Q: What does DFT-PBEsol give for MgAl (space group Fd-3m) (on the lattice of LiAl)?
A: The nearest-neighbor distance averaged over all atoms is 2.736 Å and the mean bond length between the Mg site and its 8 nearest neighbours is 2.736 Å.

Task: estimate the DFT (r2SCAN) result for osmium silicide (OsSi) (space group Pm-3m) (remark: doubtful).
Answer: N(E) within ~0.2 eV of EF 0.141 states/eV per atom

Task: estimate the DFT (r2SCAN) result for neodymium hafnium oxide (Nd2Hf2O7) (space group Fd-3m) (temperature: 300).
Answer: κL along the highest-κ direction at room temperature (r2SCAN, BTE) 1.70 W/m-K, Tr(κL)/3 of the isotopically pure material at room temperature (BTE, r2SCAN functional) 1.71 W/m-K, four-phonon scattering fraction for heat-carrying modes at room temperature from the Boltzmann transport equation with r2SCAN 18 % and phonon MFP at 50% of cumulative κL at room temperature from the Boltzmann transport equation with r2SCAN 10.6 nm

Q: What does hybrid DFT (HSE06) give for marcasite-type FeSe2 (space group Pnnm) (+2.4% biaxial strain in the (100) plane, other dimensions held)?
A: The calculated bandgap is 1.6 eV.
In the lab, unstrained FeSe2 (Pnnm) shows a band gap of 0.9 eV.